DFT results

crystal; space group; system; theory; rise of the phonon-limited resistivity with temperature at 300 K in r2SCAN, with any correction for spin-orbit coupling [% per K]
La3Bi2Te; Immm; spin-orbit: if heavy; Ziman's formula (on r2SCAN's electron-phonon coupling, with PBEsol's spin-orbit correction); 0.345
Mo3Ta; #123; spin-orbit: if heavy; Ziman's formula (on r2SCAN's electron-phonon coupling, with PBEsol's spin-orbit correction); 0.381
B2 W0.5Mo0.5; #221; -; Ziman's formula (on r2SCAN's electron-phonon coupling, with PBEsol's spin-orbit correction); 0.378
Ru3Ta2Ca; #123; -; Ziman's formula (on r2SCAN's electron-phonon coupling, with PBEsol's spin-orbit correction); 0.368